Calculated properties

| Compound | Space group | System | Theory | Remark | Result |
|---|---|---|---|---|---|
| Rb2Pt3US6 (011) surface | #69 | top layer 2 S, then RbS, from the bulk band edges | r2SCAN | - | surface ionization potential 4.73 eV |
| BaPb2Co3Ge3O12 | #173 | - | r2SCAN+U | the magnetic order is undecided | net magnetization 0.00 μB per atom |
| B1 magnesium selenide | - | - | r2SCAN | - | Mg RMS displacement per axis at 298 K 0.106 Å; Se RMS displacement per axis at 298 K 0.087 Å |
| Mn2TiTe4 | #12 | - | r2SCAN+SOC | - | upper limit of the energy product 81 kJ/m³; spin magnetization μ₀M 0.64 T |
| CaCoP | P4/nmm | - | r2SCAN+SOC | - | MAE density -0.31 MJ/m³; magneto-crystalline anisotropy energy E_MCA -0.11 meV per magnetic atom; spin magnetization μ₀M 0.11 T |
| 2H-WS2 | P63/mmc | Cl on S's site next to a vacancy of W | r2SCAN | - | complex binding energy (> 0 is attractive) for Cl_S• + V_W′ → (Cl_S-V_W)× 1.77 eV; complex binding energy (> 0 is attractive) for Cl_S• + V_W′′ → (Cl_S-V_W)′ 2.25 eV; complex binding energy (> 0 is attractive) for Cl_S× + V_W′′ → (Cl_S-V_W)′′ 2.44 eV |
| CsScHgF6 | #149 | neutral O interstitial, 27-atom cell, from the pure elements | PBEsol | - | formation enthalpy 2.06 eV |
| Ca2La3Pd2 | #12 | - | r2SCAN | - | 5d orbital population per La atom (occupied states) 2.3; DOS-weighted average of E − E_F over occupied La 5d states -1.47 eV; 4f orbital population per La atom (occupied states) 0.1; DOS-weighted average of E − E_F over occupied La 4f states -1.99 eV; 4d orbital population per Pd atom (occupied states) 9.3; DOS-weighted average of E − E_F over occupied Pd 4d states -3.48 eV |
| Li2AgSb (110) surface | #216 | - | r2SCAN+rVV10 | - | surface formation energy 0.67 J m-2 |
| film of cubic CsH(100) on cubic InSb(110) | - | - | r2SCAN+rVV10 with HSE06 band edges | - | valence band offset (CsH relative to InSb) -1.09 eV; conduction band offset (CsH relative to InSb) 2.04 eV |
| Sr2MgAg4Ge3 | P-4m2 | - | r2SCAN | metallic, and in good metals electrons carry most of the heat | K/μ 2.46; P-wave velocity V_P 3.87 km s⁻¹; shear wave velocity 1.99 km s⁻¹; mean sound velocity v_m 2.23 km s⁻¹; θ_Debye 236 K; amorphous limit of the lattice thermal conductivity 0.55 W/(m K) |
| Fe5Rh4Pt | #123 | - | r2SCAN | - | net magnetization 0.00 μB per atom |
| W3SeS5 (001) surface | #36 | - | r2SCAN+rVV10 | - | surface formation energy 0.19 J m-2 |
| TiAl12 (001) surface | #204 | 11.4 Å film | LDA | - | near-Fermi-level density of states (DOS, window half-width ≈ 0.2 eV) 0.507 states/eV per atom |
| tetragonal NbP(103)/thortveitite-type In2Si2O7(110) | - | - | r2SCAN+rVV10 with HSE06 band edges | this method failed a lab check: a barrier's change between two metals on one substrate | n-SBH 0.797 eV; p-SBH 3.98 eV |
| fluorite-type calcium difluoride | - | Ni–vacancy pair moving on the Ca sublattice, charge state -2, unpaired electrons: 2 | HSE06 | - | migration barrier in all three dimensions 1.51 eV; highest transition-state energy among solute hops 1.40 eV |